Computed values

| Crystal | Symmetry | Method | Result |
|---|---|---|---|
| Sn2GaCa | No. 123 | r2SCAN meta-GGA | imaginary dielectric function ε_2 (interband only) at 3 eV 6.8; imaginary dielectric function ε_2 (interband only) at 5 eV 5.4 |
| NiBa2As3 | No. 69 | r2SCAN+rVV10 | imaginary dielectric function ε_2 (interband only) at 0.5 eV 31; imaginary dielectric function ε_2 (interband only) at 0.75 eV 23; imaginary dielectric function ε_2 (interband only) at 1 eV 15; imaginary dielectric function ε_2 (interband only) at 1.25 eV 9.7; imaginary dielectric function ε_2 (interband only) at 1.5 eV 11; imaginary dielectric function ε_2 (interband only) at 2 eV 13 |
| ZnAuAgHf | No. 216 | r2SCAN meta-GGA | imaginary dielectric function ε_2 (interband only) at 0.5 eV 5.1; imaginary dielectric function ε_2 (interband only) at 0.75 eV 34; imaginary dielectric function ε_2 (interband only) at 1 eV 40; imaginary dielectric function ε_2 (interband only) at 1.25 eV 35; imaginary dielectric function ε_2 (interband only) at 1.5 eV 31; imaginary dielectric function ε_2 (interband only) at 2 eV 11 |
| Mg4Ca3 | No. 176 | r2SCAN meta-GGA | imaginary dielectric function ε_2 (interband only) at 3 eV 3.1; imaginary dielectric function ε_2 (interband only) at 5 eV 2.7 |
| IrLaC2 | No. 9 | r2SCAN meta-GGA | imaginary dielectric function ε_2 (interband only) at 0.5 eV 6.8; imaginary dielectric function ε_2 (interband only) at 0.75 eV 6.5; imaginary dielectric function ε_2 (interband only) at 1 eV 9.0; imaginary dielectric function ε_2 (interband only) at 1.25 eV 7.3; imaginary dielectric function ε_2 (interband only) at 1.5 eV 7.9; imaginary dielectric function ε_2 (interband only) at 2 eV 19 |
| Mg12PtIn3 | P4/mmm | r2SCAN meta-GGA | imaginary dielectric function ε_2 (interband only) at 0.5 eV 111; imaginary dielectric function ε_2 (interband only) at 0.75 eV 63; imaginary dielectric function ε_2 (interband only) at 1 eV 54; imaginary dielectric function ε_2 (interband only) at 1.25 eV 42; imaginary dielectric function ε_2 (interband only) at 1.5 eV 35; imaginary dielectric function ε_2 (interband only) at 2 eV 13 |
| Al3Ag5 | No. 42 | r2SCAN meta-GGA | imaginary dielectric function ε_2 (interband only) at 0.5 eV 83; imaginary dielectric function ε_2 (interband only) at 0.75 eV 47; imaginary dielectric function ε_2 (interband only) at 1 eV 37; imaginary dielectric function ε_2 (interband only) at 1.25 eV 29; imaginary dielectric function ε_2 (interband only) at 1.5 eV 26; imaginary dielectric function ε_2 (interband only) at 2 eV 16 |
| NiCu6Ga | I4/mmm | r2SCAN meta-GGA | imaginary dielectric function ε_2 (interband only) at 3 eV 7.7; imaginary dielectric function ε_2 (interband only) at 5 eV 7.5 |
| ZnNi2ScY | No. 44 | r2SCAN meta-GGA | imaginary dielectric function ε_2 (interband only) at 0.5 eV 50; imaginary dielectric function ε_2 (interband only) at 0.75 eV 48; imaginary dielectric function ε_2 (interband only) at 1 eV 36; imaginary dielectric function ε_2 (interband only) at 1.25 eV 27; imaginary dielectric function ε_2 (interband only) at 1.5 eV 23; imaginary dielectric function ε_2 (interband only) at 2 eV 18 |
| germanium diphosphide | No. 205 | r2SCAN meta-GGA | imaginary dielectric function ε_2 (interband only) at 3 eV 23; imaginary dielectric function ε_2 (interband only) at 5 eV 16 |
| WTa | No. 11 | r2SCAN meta-GGA | imaginary dielectric function ε_2 (interband only) at 0.5 eV 34; imaginary dielectric function ε_2 (interband only) at 0.75 eV 25; imaginary dielectric function ε_2 (interband only) at 1 eV 23; imaginary dielectric function ε_2 (interband only) at 1.25 eV 21; imaginary dielectric function ε_2 (interband only) at 1.5 eV 23; imaginary dielectric function ε_2 (interband only) at 2 eV 21 |
| Sn2Ga3Mg8 | No. 65 | r2SCAN meta-GGA | imaginary dielectric function ε_2 (interband only) at 3 eV 20; imaginary dielectric function ε_2 (interband only) at 5 eV 2.9 |
| AuIrMg2 | No. 123 | r2SCAN meta-GGA | imaginary dielectric function ε_2 (interband only) at 0.5 eV 33; imaginary dielectric function ε_2 (interband only) at 0.75 eV 29; imaginary dielectric function ε_2 (interband only) at 1 eV 42; imaginary dielectric function ε_2 (interband only) at 1.25 eV 40; imaginary dielectric function ε_2 (interband only) at 1.5 eV 29; imaginary dielectric function ε_2 (interband only) at 2 eV 19 |
| Ag2MgY3 | No. 123 | r2SCAN meta-GGA | imaginary dielectric function ε_2 (interband only) at 3 eV 6.7; imaginary dielectric function ε_2 (interband only) at 5 eV 4.2 |
| quadruple perovskite Mn4Cu3EuO12 | - | r2SCAN+U | imaginary dielectric function ε_2 (interband only) at 0.5 eV 4.3; imaginary dielectric function ε_2 (interband only) at 0.75 eV 1.7; imaginary dielectric function ε_2 (interband only) at 1 eV 1.1; imaginary dielectric function ε_2 (interband only) at 1.25 eV 1.3; imaginary dielectric function ε_2 (interband only) at 1.5 eV 2.5; imaginary dielectric function ε_2 (interband only) at 2 eV 3.7 |
| Al3GaZn4Sr2 | No. 115 | r2SCAN meta-GGA | imaginary dielectric function ε_2 (interband only) at 3 eV 16; imaginary dielectric function ε_2 (interband only) at 5 eV 4.1 |